Calculated properties

r2SCAN predicts that In2AlAs2Sb [No. 119] has a conventional cell volume of 341.6 Å³ and a number of atoms in the cell of 12.

r2SCAN gives Mn13Ge2 [No. 2] a cell volume (Z = 1) of 222.0 Å³.

PBEsol gives lanthanum diselenide [No. 28] a volume of the unit cell (Z = 4) of 300.1 Å³.

PBEsol gives Pd5NiGe3 [Amm2] a volume of the conventional unit cell of 256.7 Å³ and a number of atoms in the cell of 18.

r2SCAN predicts that CaGaCl3 [No. 161] has a unit-cell volume (hexagonal axes) of 875.7 Å³ and a number of formula units Z of 6.

PET-MAD-S 1.6 (machine-learned potential) gives LaYScGa2 [F222] a unit cell volume of 514.5 Å³ and a number of atoms in the cell of 20.

PBE gives LiMgSi3N5 [No. 4] a unit cell volume (20 atoms) of 204.2 Å³ and a volume per atom of 10.21 Å³.

SevenNet-l3i5 (machine-learned potential) predicts that Fe5MnSi2 [No. 115] has a unit cell volume (8 atoms) of 87.33 Å³.

SevenNet-l3i5 (machine-learned potential) gives CrMnRh4Al2 [No. 123] a unit cell volume of 110.5 Å³, a number of atoms in the cell of 8 and a volume per atom of 13.82 Å³.

MS1 gives YVB4 [P6/mmm] a unit-cell volume (Z = 1) of 57.91 Å³ and a volume per atom of 9.652 Å³.

r2SCAN predicts that RbAgBi3 [I4mm] has a unit cell volume (Z = 2) of 342.8 Å³.

PBE gives ordered Sn0.5Ge2.5N4 [No. 166] a unit cell volume (hexagonal axes) of 455.0 Å³, a number of atoms in the cell of 42 and a volume per atom of 10.83 Å³.

r2SCAN gives Ba2TiSiP4 [No. 22] a unit cell volume of 1705 Å³, a number of formula units Z of 8 and a volume per atom of 26.64 Å³.

PET-OMAD-S (machine-learned potential) predicts that In2AlP3 [No. 36] has a cell volume V of 566.1 Å³ and a number of formula units Z of 4.

PBEsol predicts that H4CrO2Br2 [No. 12] has a unit cell volume (Z = 2) of 281.8 Å³.

RPBE predicts that K2NaSbCl6 [No. 225] has a cell volume V (Z = 4) of 1343 Å³.